formula  symmetry  functional  result
hexagonal-diamond Ge  P63/mmc  GGA-PBE  cell volume V (4 atoms) 95.85 Å³; volume per atom 23.96 Å³
EuRuB  P4/nmm, tetragonal  r2SCAN+rVV10  cell volume V (Z = 2) 122.0 Å³; volume per atom 20.34 Å³
InGe2Sb  I-42d  r2SCAN+rVV10  cell volume V (Z = 4) 461.8 Å³; volume per atom 28.86 Å³
Si₈CGe₇  C2, monoclinic  GFN1-xTB (tight binding)  cell volume V (32 atoms) 675.7 Å³
cadmium(II) selenide  P6₂22, hexagonal  GGA-PBEsol  cell volume V 149.4 Å³; number of formula units Z 3
L12 trinickel silicide  -  r2SCAN meta-GGA  cell volume V 41.60 Å³; number of formula units Z 1; volume per atom 10.40 Å³
La₂Co₂I  P6̄m2, hexagonal  GGA-PBEsol  cell volume V (5 atoms) 121.0 Å³
Th₂W₂O₇  Fd3̄m, cubic  r2SCAN meta-GGA  cell volume V 1192 Å³; number of atoms in the cell 88; volume per atom 13.55 Å³
SrCaZnN₂  I4mm, tetragonal  DFT-LDA  cell volume V 165.3 Å³; number of formula units Z 2
Re₇CN₂  P3m1, trigonal  r2SCAN meta-GGA  cell volume V 117.8 Å³; number of atoms in the cell 10
L21 Cu₂TiIn  -  HSE06 hybrid DFT  cell volume V 241.0 Å³; number of formula units Z 4
rhombohedral barium metatitanate  R3m, rhombohedral  r2SCANh  cell volume V (hexagonal axes, Z = 3) 193.8 Å³
pyrite-type manganese diselenide  Pa3̄, cubic  HSE06 hybrid DFT  cell volume V 269.2 Å³; number of formula units Z 4; volume per atom 22.43 Å³
Pb₃CuGe₅O₁₄  C2/c, monoclinic  r2SCAN meta-GGA  cell volume V (Z = 4) 1266 Å³; volume per atom 13.76 Å³
Ba₂Ca₄P₂SbAs  I4mm, tetragonal  r2SCAN meta-GGA  cell volume V (20 atoms) 749.5 Å³
CdSnO2  P4mm  r2SCAN+rVV10  cell volume V (4 atoms) 66.28 Å³